First-principles data

According to r2SCAN, La2Pd4InAl [P-3m1] has a 5s-projected electron count per In site in the occupied bands of 1.2, a centroid of the occupied In 5s PDOS (E_F = 0) of -6.14 eV, a 5p-projected electron count per In site in the occupied bands of 2.0, a centroid of the occupied In 5p PDOS (E_F = 0) of -2.73 eV, a 3p-projected electron count per Al site in the occupied bands of 2.0 and a centroid of the occupied Al 3p PDOS (E_F = 0) of -2.66 eV.
At the r2SCAN level, Au1 La2 Mg4 Pt1 [Amm2] shows a 5d-projected electron count per Au site in the occupied bands of 9.7 and a centroid of the occupied Au 5d PDOS (E_F = 0) of -5.31 eV.
At the r2SCAN+rVV10 level, C5H6N3NaO7 [P21/m] shows a 1s-projected electron count per H site in the occupied bands of 0.4 and a hydrogen 1s band centre (filled states only, valence band top at zero) of -6.13 eV.
According to r2SCAN, As4 Ti2 W3 [Cm] has a 4p-projected electron count per As site in the occupied bands of 3.5 and a centroid of the occupied As 4p PDOS (E_F = 0) of -4.14 eV.
At the r2SCAN level, Cr5 Ir6 W1 [P2/m] shows a 5d-projected electron count per W site in the occupied bands of 4.8, a centroid of the occupied W 5d PDOS (E_F = 0) of -3.54 eV, a 3d-projected electron count per Cr site in the occupied bands of 5.0, a centroid of the occupied Cr 3d PDOS (E_F = 0) of -2.04 eV, a 5d-projected electron count per Ir site in the occupied bands of 7.9 and a centroid of the occupied Ir 5d PDOS (E_F = 0) of -3.32 eV.
According to r2SCAN, Be2 In1 O6 P1 [C2/c] has a 2p-projected electron count per O site in the occupied bands of 5.0 and an oxygen 2p band centre (filled states only, valence band top at zero) of -2.73 eV.
At the r2SCAN level, La2CeSi2 [P4/mbm] shows a 4f-projected electron count per Ce site in the occupied bands of 1.1, a centroid of the occupied Ce 4f PDOS (E_F = 0) of -0.37 eV, a 3p-projected electron count per Si site in the occupied bands of 2.9 and a centroid of the occupied Si 3p PDOS (E_F = 0) of -1.97 eV.
According to r2SCAN+rVV10, As1 Cl6 Cs3 [P21/c] has a 5p-projected electron count per Cs site in the occupied bands of 6.0, a cesium 5p band centre (filled states only, valence band top at zero) of -6.87 eV, a 4s-projected electron count per As site in the occupied bands of 2.0, an arsenic 4s band centre (filled states only, valence band top at zero) of -8.91 eV, a 4p-projected electron count per As site in the occupied bands of 2.2 and a 3p-projected electron count per Cl site in the occupied bands of 5.6.
According to r2SCAN, Sc6CrBi2 [P-62m] has a 6p-projected electron count per Bi site in the occupied bands of 4.1 and a centroid of the occupied Bi 6p PDOS (E_F = 0) of -3.11 eV.
At the r2SCAN+rVV10 level, F2 I1 Rb1 Zn1 [Cmcm] shows a 4p-projected electron count per Rb site in the occupied bands of 6.0, a rubidium 4p band centre (filled states only, valence band top at zero) of -9.53 eV, a 3d-projected electron count per Zn site in the occupied bands of 10, a zinc 3d band centre (filled states only, valence band top at zero) of -5.14 eV, a 5p-projected electron count per I site in the occupied bands of 5.6 and an iodine 5p band centre (filled states only, valence band top at zero) of -0.90 eV.
At the r2SCAN+rVV10 level, C16H16N6O8 [C2] shows a 2p-projected electron count per C site in the occupied bands of 2.7, a carbon 2p band centre (filled states only, valence band top at zero) of -4.89 eV, a 1s-projected electron count per H site in the occupied bands of 0.6, a hydrogen 1s band centre (filled states only, valence band top at zero) of -6.29 eV, a 2p-projected electron count per O site in the occupied bands of 4.6 and an oxygen 2p band centre (filled states only, valence band top at zero) of -3.33 eV.
At the r2SCAN level, MgNiSn3 [C2/m] shows a 3d-projected electron count per Ni site in the occupied bands of 9.0, a centroid of the occupied Ni 3d PDOS (E_F = 0) of -2.13 eV, a 5s-projected electron count per Sn site in the occupied bands of 1.7, a centroid of the occupied Sn 5s PDOS (E_F = 0) of -7.09 eV, a 5p-projected electron count per Sn site in the occupied bands of 2.7 and a centroid of the occupied Sn 5p PDOS (E_F = 0) of -3.21 eV.
At the r2SCAN+rVV10 level, I5 In1 Tl2 [Cm] shows a 6s-projected electron count per Tl site in the occupied bands of 2.0, a thallium 6s band centre (filled states only, valence band top at zero) of -4.12 eV, a 6p-projected electron count per Tl site in the occupied bands of 0.8, a 5s-projected electron count per In site in the occupied bands of 1.1, an indium 5s band centre (filled states only, valence band top at zero) of -5.66 eV and a 5p-projected electron count per In site in the occupied bands of 1.7.
According to r2SCAN, Ca3 Mg4 Si4 [Immm] has a 3p-projected electron count per Si site in the occupied bands of 4.3 and a centroid of the occupied Si 3p PDOS (E_F = 0) of -2.49 eV.
At the r2SCAN level, K3 O8 P2 Sm1 [P21/m] shows a 3p-projected electron count per K site in the occupied bands of 6.0, a potassium 3p band centre (filled states only, valence band top at zero) of -11.46 eV, a 5d-projected electron count per Sm site in the occupied bands of 1.2, a samarium 5d band centre (filled states only, valence band top at zero) of -3.38 eV, a 3p-projected electron count per P site in the occupied bands of 1.1 and a phosphorus 3p band centre (filled states only, valence band top at zero) of -4.76 eV.
At the r2SCAN level, Y2PdPt3Si4 [P-4m2] shows a 3p-projected electron count per Si site in the occupied bands of 2.9 and a centroid of the occupied Si 3p PDOS (E_F = 0) of -4.21 eV.
According to r2SCAN+rVV10, In2PaCl6 [P21/c] has a 3p-projected electron count per Cl site in the occupied bands of 5.3 and a chlorine 3p band centre (filled states only, valence band top at zero) of -4.21 eV.
According to r2SCAN+rVV10, C9H14N2O4Pt [P-1] has a 2p-projected electron count per N site in the occupied bands of 3.7, a nitrogen 2p band centre (filled states only, valence band top at zero) of -6.12 eV, a 1s-projected electron count per H site in the occupied bands of 0.7, a hydrogen 1s band centre (filled states only, valence band top at zero) of -5.59 eV, a 5d-projected electron count per Pt site in the occupied bands of 8.5 and a platinum 5d band centre (filled states only, valence band top at zero) of -1.13 eV.
At the r2SCAN level, Rb2IrAgH6 [P-3m1] shows a 4p-projected electron count per Rb site in the occupied bands of 6.0, a rubidium 4p band centre (filled states only, valence band top at zero) of -10.32 eV, a 5d-projected electron count per Ir site in the occupied bands of 8.1, an iridium 5d band centre (filled states only, valence band top at zero) of -1.47 eV, a 4d-projected electron count per Ag site in the occupied bands of 9.9 and a silver 4d band centre (filled states only, valence band top at zero) of -2.47 eV.
According to r2SCAN, Ir2 Mg1 Rh1 Sn2 Y3 [Amm2] has a 5s-projected electron count per Sn site in the occupied bands of 1.3, a centroid of the occupied Sn 5s PDOS (E_F = 0) of -8.09 eV, a 5p-projected electron count per Sn site in the occupied bands of 2.8 and a centroid of the occupied Sn 5p PDOS (E_F = 0) of -3.24 eV.
According to r2SCAN, Ir1 Na1 O6 Pb2 [R3] has a 2p-projected electron count per O site in the occupied bands of 4.9 and a centroid of the occupied O 2p PDOS (E_F = 0) of -3.66 eV.
According to r2SCAN+U, Cu3 F12 K2 Rh1 [P-1] has a 3p-projected electron count per K site in the occupied bands of 6.0, a potassium 3p band centre (filled states only, valence band top at zero) of -11.37 eV, a 3d-projected electron count per Cu site in the occupied bands of 9.1, a copper 3d band centre (filled states only, valence band top at zero) of -3.45 eV, a 4d-projected electron count per Rh site in the occupied bands of 6.6 and a rhodium 4d band centre (filled states only, valence band top at zero) of -3.20 eV.
According to r2SCAN+rVV10, C11H11N3O [P-1] has a 2p-projected electron count per C site in the occupied bands of 2.8, a carbon 2p band centre (filled states only, valence band top at zero) of -4.38 eV, a 1s-projected electron count per H site in the occupied bands of 0.6, a hydrogen 1s band centre (filled states only, valence band top at zero) of -5.71 eV, a 2p-projected electron count per O site in the occupied bands of 4.7 and an oxygen 2p band centre (filled states only, valence band top at zero) of -2.32 eV.
According to r2SCAN+U, CaCuPtO4 [Imma] has a 3d-projected electron count per Cu site in the occupied bands of 9.2, a copper 3d band centre (filled states only, valence band top at zero) of -3.59 eV, a 5d-projected electron count per Pt site in the occupied bands of 7.6, a platinum 5d band centre (filled states only, valence band top at zero) of -3.72 eV, a 2p-projected electron count per O site in the occupied bands of 5.1 and an oxygen 2p band centre (filled states only, valence band top at zero) of -3.55 eV.